Computed values

| compound | space group | method | remark | result |
|---|---|---|---|---|
| AgMgSr | #62 | r2SCAN | - | interband ε2 at 0.5 eV 83; interband ε2 at 0.75 eV 56; interband ε2 at 1 eV 31; interband ε2 at 1.25 eV 26; interband ε2 at 1.5 eV 23; interband ε2 at 2 eV 10 |
| Y2In/6H-SiC(0001) Schottky contact | - | r2SCAN with HSE06 band edges | this method failed its lab check | Schottky barrier to the conduction band 0.17 eV; Schottky barrier to the valence band 2.74 eV |